According to DFT (LDA), FePt (P4/nmm) has a magnetic moment per formula unit of 2.84 μB.

At the DFT-PBEsol level, BaCuAgVS4 (C2) (remark: another spin order may be lower) shows a magnetic moment of 1.00 μB/formula unit.

According to r2SCAN+rVV10, PtBi₃ (Im3̄) has a magnetic moment per formula unit of 0.00 μB.

At the r2SCAN+U level, βII-lithium orthovanadate shows a net magnetic moment of 0.00 μB per formula unit.

According to DFT-PBE, Ba2Cr2V3O9 (P4/mmm) has a total spin moment per formula unit of 0.13 μB.

At the r2SCAN+rVV10 level, HoB (Cmcm) (remark: 4f moments left out) shows a magnetic moment of 0.00 μB/formula unit.

According to DFT-r2SCAN, Ce2ZrO6 (P-3m1) has a net moment per formula unit of 0.00 μB.

According to DFT-r2SCAN, MgNiFeRuO₆ (R3) has a net moment of 6.0 μB per formula unit.

At the r2SCAN+U level, KFeF5 (C2/c) shows a total spin moment of 0.00 μB/formula unit.

According to r2SCAN+rVV10, BaCoSb2 (Cmcm) has a total magnetic moment per formula unit of 0.00 μB.

According to r2SCAN+rVV10, K₅Li₂Sr₂Te₃ (P3̄m1) (remark: the magnetic order is undecided) has a net magnetic moment of 0.52 μB/formula unit.

At the WC level, YZn₃Co₂ (Cmmm) (remark: another spin order may be lower) shows a net moment of 1.88 μB per formula unit.

At the DFT-r2SCAN level, sodium tetrahydroborate (R3) shows a magnetic moment per formula unit of 0.00 μB.

At the r2SCAN+rVV10 level, RbInSi₂S₆ (P1) shows a net moment of 0.00 μB/formula unit.

According to DFT-r2SCAN, Y₃GaSe₂ (C2/m) has a magnetic moment of 0.00 μB per formula unit.

At the DFT (LDA) level, Ti2AgAl (I4/mmm) shows a total spin moment per formula unit of 0.00 μB.

At the DFT-r2SCAN level, ThHf4C5 (R-3m) shows a net moment of 0.00 μB per formula unit.

At the DFT-r2SCAN level, Y₅Pt₂Au (I4/mcm) shows a magnetic moment of 0.81 μB per formula unit.

According to DFT-r2SCAN, YFe₄B₂ (Cmmm) has a magnetic moment of 8.4 μB/formula unit.

At the rVV10 level, MoReSe4 (P-6m2) (remark: another spin order may be lower) shows a total magnetic moment of 0.60 μB/formula unit.

According to DFT-r2SCAN, La₂GaAlO₆ (P2₁/c) has a magnetic moment of 0.00 μB/formula unit.

According to DFT (LDA), IrCo (P3̄m1) (remark: other calculations of this phase find no net moment) has a total magnetic moment of 1.53 μB per formula unit.

According to DFT-r2SCAN, ScC (R-3c) has a magnetic moment of 0.00 μB per formula unit.

According to DFT-PBEsol, CsSrFe₄As₄ (C2/m) (remark: another spin order may be lower) has a net magnetic moment of 1.72 μB/formula unit.

According to HSEsol, hexagonal Pd2Ge (P-62m) has a magnetic moment of 0.00 μB per formula unit.

According to DFT-PBE, GdCu₃S₃ (R3̄) has a magnetic moment per formula unit of 0.00 μB.

According to r2SCAN+rVV10, SiTeSe (I4₁/acd) has a total spin moment per formula unit of 0.00 μB.

According to DFT-r2SCAN, tricalcium disilicate (P2₁/c) has a total spin moment of 0.00 μB per formula unit.

According to revPBE, Co₂CuAl (P4/mmm) (remark: another spin order may be lower) has a magnetic moment per formula unit of 1.37 μB.

According to DFT-r2SCAN, ZrNi2Al5 (I4/mmm) has a total magnetic moment of 0.00 μB/formula unit.

According to r2SCAN+rVV10, Cs6Pb5GaBr18 (P-1) has a total magnetic moment of 0.00 μB/formula unit.

According to DFT-r2SCAN, KBaBiWO₆ (F4̄3m) has a net magnetic moment of 0.00 μB/formula unit.